Task: estimate the DFT-r2SCAN result for Ge2 Rh3 Sc1 [P6/mmm].
Answer: mass per unit volume 8.51 g/cm^3, cohesive energy 5.38 eV per atom and total DOS at the Fermi energy 0.239 per eV per atom

Q: What does DFT-PBEsol give for Co2 Fe2 Sn1 Ti3 [R3̄m]?
A: The mass per unit volume is 7.83 g/cm^3 and the total DOS at the Fermi energy is 0.49 per eV per atom.